Boltzmann equation in r²SCAN, with O's mass set to 4 run on cubic perovskite barium tin oxide, temperature: 300, grain: 20, mass of: O, mass: 4.0 finished: κl,avg (T = 300 K, grain size 20 nm, BTE/r2SCAN, mass of one species altered) = 6.96 W/m-K
Boltzmann equation in r²SCAN+rVV10, with Ge's mass set to 124 run on trigonal GaGeHSr (P3m1), temperature: 300, grain: 20, mass of: Ge, mass: 124.0 finished: κl,avg (T = 300 K, grain size 20 nm, BTE/r2SCAN, mass of one species altered) = 3.11 W/m-K